Calculated properties

Q: What does r2SCAN+rVV10 give for the (100) facet of Cs3BiO3 (P2_13) (Cs2O termination above O)?
A: The displacement of surface oxygen atoms away from the middle of the slab is -0.14 Å and the displacement of surface cesium atoms away from the middle of the slab is 0.03 Å.

Task: estimate the r2SCAN+rVV10 result for the (01-111) facet of Sn3Se4 (R-3m) (Se termination above Sn).
Answer: displacement of surface selenium atoms away from the middle of the slab -0.12 Å

Task: estimate the DFT-r2SCAN result for the (10-10) facet of hexagonal Laves phase WBe2 (half a plane of Be termination above 2 Be and W2Be).
Answer: displacement of surface beryllium atoms away from the middle of the slab -0.16 Å

Q: What does DFT-r2SCAN give for the (010) facet of Ba4Sn3O10 (Cmce) (O termination above Ba and Sn)?
A: The displacement of surface oxygen atoms away from the middle of the slab is -0.04 Å.

Q: What does DFT-r2SCAN give for the (110) surface of NiHg4 (Im-3m) (ending in half a plane of Hg over NiHg2)?
A: The displacement of surface mercury atoms away from the middle of the slab is 0.28 Å.

Q: What does DFT-r2SCAN give for the (0001) facet of YbRu3B2 (P6/mmm) (half a plane of YbB2 termination above 3 Ru)?
A: The displacement of surface ytterbium atoms away from the middle of the slab is 0.12 Å and the displacement of surface boron atoms away from the middle of the slab is -0.24 Å.

Q: What does DFT-r2SCAN give for the (0001) facet of NaLi3BaB6O12 (R-3) (Ba termination above 3 O)?
A: The displacement of surface barium atoms away from the middle of the slab is -0.49 Å.

Task: estimate the DFT-r2SCAN result for the (100) surface of Sc4AsS2 (Cmcm) (ending in Sc4AsS2 over Sc4AsS2).
Answer: displacement of surface scandium atoms away from the middle of the slab -0.17 Å, displacement of surface arsenic atoms away from the middle of the slab 0.05 Å and displacement of surface sulfur atoms away from the middle of the slab 0.06 Å

Task: estimate the r2SCAN+rVV10 result for the (100) surface of PbSnS3 (Pnma) (ending in Pb over S).
Answer: displacement of surface lead atoms away from the middle of the slab -0.24 Å

Q: What does DFT-r2SCAN give for the (101) facet of LaNiO2 (P4/mmm) (half a plane of O termination above LaNiO)?
A: The displacement of surface oxygen atoms away from the middle of the slab is -0.30 Å.

Task: estimate the DFT-r2SCAN result for the (110) facet of VMn (Pm-3m) (VMn termination above VMn).
Answer: displacement of surface vanadium atoms away from the middle of the slab 0.12 Å and displacement of surface manganese atoms away from the middle of the slab -0.07 Å

Task: estimate the DFT-r2SCAN result for the (331) surface of ThO2 (Fm-3m) (ending in O over Th).
Answer: displacement of surface oxygen atoms away from the middle of the slab -0.07 Å

Q: What does r2SCAN+U+rVV10 give for the (001) surface of Rb2CoCl4 (Pnma) (ending in Rb over 2 Cl, pattern: 1 of 2 that end so)?
A: The displacement of surface rubidium atoms away from the middle of the slab is -0.08 Å.

Q: What does DFT-r2SCAN give for the (101) facet of ZrFeSi (Pnma) (ZrSi termination above Zr)?
A: The displacement of surface zirconium atoms away from the middle of the slab is -0.12 Å and the displacement of surface silicon atoms away from the middle of the slab is -0.03 Å.

Q: What does DFT-r2SCAN give for the (10-11) facet of BiF3 (P-3c1) (F termination above half a plane of F, half a plane of F and Bi)?
A: The displacement of surface fluorine atoms away from the middle of the slab is -0.17 Å.

Task: estimate the DFT-r2SCAN result for the (010) facet of Cu2SiS3 (Cmc2_1) (Cu2SiS3 termination above Cu2SiS3).
Answer: displacement of surface sulfur atoms away from the middle of the slab 0.11 Å, displacement of surface silicon atoms away from the middle of the slab -0.74 Å and displacement of surface copper atoms away from the middle of the slab -0.61 Å